Simulation summary

AlCo2Ge2 [No. 164] / r²SCAN / net spin moment: 0.00 μB/atom
K3SbS2F4 [P1] / r²SCAN / net spin moment: 0.00 μB/atom
MoNaRb2F6 [No. 225] / r²SCAN / net spin moment: 0.00 μB/atom
PdLiF2 [No. 194] / r²SCAN (remark: the magnetic order is undecided) / net spin moment: 0.00 μB/atom
NbCuF6 [No. 148] / r2SCAN+D4 / net spin moment: 0.00 μB/atom
Rb2PtH3I3 [P31m] / r2SCAN+rVV10 / net spin moment: 0.00 μB/atom
Fe4IrAl8 [I4/mmm] / r²SCAN / net spin moment: 0.00 μB/atom
MnEuSbF [No. 129] / r2SCAN+rVV10 / net spin moment: 0.00 μB/atom
Sn3V2Zr3B [No. 193] / r²SCAN / net spin moment: 0.00 μB/atom
hexagonal BiNaF4 / r²SCAN / net spin moment: 0.00 μB/atom
K2Dy3O10B3 [No. 8] / r²SCAN (remark: 4f moments left out) / net spin moment: 0.00 μB/atom
CoLaGe [No. 129] / GGA-PBE / net spin moment: 0.14 μB/atom
ScGaTa2O8 [P-4m2] / HSE / net spin moment: 0.00 μB/atom
Li2Mn3CrO8 [C2/m] / r²SCAN / net spin moment: 0.50 μB/atom
CuK2Br4 [No. 123] / DFT-LDA / net spin moment: 0.00 μB/atom
Al7Cu4Ru [No. 166] / r²SCAN / net spin moment: 0.00 μB/atom
GaN2H6F3 [No. 12] / optB86b-vdW / net spin moment: 0.00 μB/atom
AgInS2 [R-3m] / r²SCAN / net spin moment: 0.00 μB/atom
KTl2PdCl5 [Imm2] / r2SCAN+rVV10 / net spin moment: 0.00 μB/atom
SnPtLuLi [No. 216] / GGA-PBE / net spin moment: 0.00 μB/atom
ReWHf [No. 74] / r²SCAN / net spin moment: 0.00 μB/atom
Pd2ThLiAs2 [No. 194] / r²SCAN / net spin moment: 0.00 μB/atom
Y3Ca2Si3 [No. 193] / r²SCAN / net spin moment: 0.12 μB/atom
MnCuTlS2 [No. 119] / r²SCAN / net spin moment: 0.00 μB/atom